First-principles data

Ca2TaPt4Si3 (P-4m2, tetragonal) by vdW-DF3-opt2 → volume of the conventional unit cell (Z = 1) 180.1 Å³, volume per atom 18.01 Å³
TaNiAs (Pnma, orthorhombic) by DFT-PBE → volume of the conventional unit cell 172.0 Å³, number of atoms in the cell 12, volume per atom 14.33 Å³
Sc5In2Ga2 (Cmce, orthorhombic) by DFT-r2SCAN → volume of the conventional unit cell (Z = 4) 794.9 Å³, volume per atom 22.08 Å³
brownmillerite barium indate by r²SCAN+rVV10 → volume of the conventional unit cell 605.9 Å³, number of atoms in the cell 36
α-cristobalite-like CO2 (P41212) by CHGNet 0.3.0 (machine-learned potential) → volume of the conventional unit cell (Z = 4) 93.78 Å³
LaYAl2O6 (R32, rhombohedral) by PET-OMAD-S (machine-learned potential) → volume of the conventional unit cell (hexagonal axes, Z = 3) 317.4 Å³
FeSbSe (P2_1/c, monoclinic) by r²SCAN+rVV10 → volume of the conventional unit cell (12 atoms) 213.2 Å³
rock-salt zirconium nitride (Fm-3m, cubic) by BLYP → volume of the conventional unit cell 101.0 Å³, number of formula units Z 4, volume per atom 12.62 Å³
CoRuAl2 (Fm-3m, cubic) by DFT-r2SCAN → volume of the conventional unit cell 197.3 Å³, number of formula units Z 4
rock-salt yttrium antimonide (Fm-3m, cubic) by DFT-PBE → volume of the conventional unit cell (8 atoms) 238.1 Å³
Fe2RuGa3 (P4/mmm, tetragonal) by DFT-PBEsol → volume of the conventional unit cell (6 atoms) 73.55 Å³, volume per atom 12.26 Å³
hcp nickel (P6_3/mmc, hexagonal) by DFT-r2SCAN → volume of the conventional unit cell 21.12 Å³, number of atoms in the cell 2
Mg2TiGeO6 (R3, rhombohedral) by LAK → volume of the conventional unit cell (hexagonal axes, Z = 3) 304.0 Å³
zinc-blende GaAs (F-43m) by MS2 → volume of the conventional unit cell 179.8 Å³, number of formula units Z 4
K2NaUI6 (Fm-3m, cubic) by SevenNet-0 (machine-learned potential) → volume of the conventional unit cell (40 atoms) 1897 Å³
L12 Ti3Au by r²SCAN+rVV10 → volume of the conventional unit cell (Z = 1) 66.12 Å³
Cu2InBSe4 (I-4, tetragonal) by DFT-r2SCAN → volume of the conventional unit cell (Z = 2) 329.4 Å³, volume per atom 20.59 Å³
alpha′-Ag3In (Pm-3m) by rVV10 → volume of the conventional unit cell 77.60 Å³, number of atoms in the cell 4
HfS5 (Cmcm) by r²SCAN+D3(BJ) → volume of the conventional unit cell 522.9 Å³, number of formula units Z 4
NiB2 (Pmmn) by DFT-r2SCAN → volume of the conventional unit cell 47.44 Å³, number of formula units Z 2
Au3Mg (I4/mmm) by PET-MAD-S 1.6 (machine-learned potential) → volume of the conventional unit cell 140.6 Å³, number of formula units Z 2
Lu3NbN4 (Cmmm, orthorhombic) by SevenNet-0 (machine-learned potential) → volume of the conventional unit cell 201.1 Å³, number of formula units Z 2
ZrAgAl (Amm2) by HSE12s → volume of the conventional unit cell (6 atoms) 112.2 Å³
TiHfMoSi6 (P2, monoclinic) by WC → volume of the conventional unit cell 129.2 Å³, number of formula units Z 1